Simulation summary

Formula; Space group; Theory; Result
AlAs₆Ga₅; C222, orthorhombic; r²SCAN0; "unit-cell volume 538.8 Å³; number of formula units Z 2"
CuMn2Se4; C2/m; HSE06; "volume of the conventional unit cell 279.5 Å³; number of atoms in the cell 14"
Mg₂FeH₆ (dimagnesium iron hexahydride); Fm3̄m, cubic; PBE; volume of the conventional unit cell (36 atoms) 262.8 Å³
AlKTe₂; Immm, orthorhombic; SevenNet-l3i5+D3(BJ) (machine-learned potential); "cell volume V 574.3 Å³; number of atoms in the cell 16"
TiS₂ (titanium disulphide); I4̄2d, tetragonal; PBEsol; volume of the unit cell (12 atoms) 290.9 Å³
LaO₃PdRb; Imm2, orthorhombic; PBEsol; unit-cell volume (12 atoms) 187.5 Å³
MgCd3Te4; R3m; PET-MAD-S 1.6 (machine-learned potential); "cell volume (hexagonal axes) 835.3 Å³; number of formula units Z 3; volume per atom 34.80 Å³"
cubic perovskite BaMoO₃; -; r2SCAN; "volume of the conventional unit cell 66.03 Å³; number of atoms in the cell 5; volume per atom 13.21 Å³"
MoNi2Al; P4/mmm; LDA; "volume of the unit cell 47.35 Å³; number of atoms in the cell 4"
HfS₆Sn₂; R3̄, rhombohedral; MACE-MPA-0+D3(BJ) (machine-learned potential); "unit cell volume (hexagonal axes) 597.2 Å³; number of atoms in the cell 27"
Hg2Zn3SeTe4; R3m; HSE06; "conventional cell volume (hexagonal axes) 908.2 Å³; number of formula units Z 3"
Mn(IO₃)₂ (manganese iodate); P2₁, monoclinic; r²SCAN+U; "unit cell volume 279.7 Å³; number of atoms in the cell 18"
berthierite (FeS₄Sb₂); -; PBE+U; "volume of the conventional unit cell 647.4 Å³; number of atoms in the cell 28"
TlInAl2As4; I-4; r²SCAN+rVV10; "unit cell volume 409.3 Å³; number of formula units Z 2"
LaScC2; P21/m; r²SCAN+rVV10; "unit cell volume 291.4 Å³; number of atoms in the cell 16; volume per atom 18.21 Å³"
B₆Lu₄O₁₅; R3, rhombohedral; r2SCAN; "cell volume V (hexagonal axes) 1047 Å³; number of atoms in the cell 75; volume per atom 13.96 Å³"